compound	space group	case	theory	remark	result
manganese titanium oxide (MnTi₃O₈)	No. 186	-	r2SCAN+U	-	m_e* 6.00 m0
ordered Mg₀.₂Cd₀.₈S	No. 160	F substituting for S, Wyckoff site 3a, (x, y, z) = (0, 0, 0.35), atomic chemical potentials minimizing the defect formation energy	r2SCAN+rVV10 with HSE06 band edges	-	energy of formation for net charge +1 with the electron chemical potential at the VBM 0.15 eV; energy of formation for net charge 0 with the electron chemical potential at the VBM 2.38 eV; energy of formation for net charge -1 with the electron chemical potential at the VBM 4.38 eV
intermetallic IrBi₃	No. 62	-	r2SCAN+D4	-	V/N 27.5 A^3/atom
Ga2ScAsS3	Cm	-	SevenNet-0 (machine-learned potential)	-	E_form -0.84 eV/atom
InSb₂S₄Cl	No. 12	In on the Sb site, on the 4i (0.45, 0, 0.22) site	r2SCAN+rVV10 with HSE06 band edges	further charges may be stable	(0/-2) transition level above the valence band 1.60 eV; (0/-2) transition level below the conduction band 0.60 eV
BaCdAsF	P4/nmm	-	r2SCAN with spin–orbit coupling	-	valence-band spin-splitting energy 0.00 meV; spin-splitting coefficient α_VB 0.00 eV Å; spin-orbit-induced spin splitting in the conduction band 0.00 meV; k-linear conduction-band spin-splitting coefficient 0.00 eV Å
SnB₅O₇F₃	No. 36	-	DFT (r2SCAN)	-	electron effective mass for density of states calculations 10 m0; effective density of states in the conduction band at 300 K 8.3e+20 per cm³; energy offset of the second conduction band from the first 0.00 eV; effective mass of a hole (m*_h) 2.5 m0; m*_DOS,h 3.8 m0; 300 K effective density of valence-band states N_V 1.9e+20 per cm³
BaAg₂SiSeS₃	No. 1	-	HSE06 with spin–orbit coupling	-	Seebeck coefficient S of the undoped material in its most conductive direction at 900 K -289 μV/K; Seebeck coefficient S of the undoped material at 900 K along the axis of second-highest conductivity -182 μV/K; Seebeck coeff. (intrinsic, 3rd most conductive direction, 900 K) -208 μV/K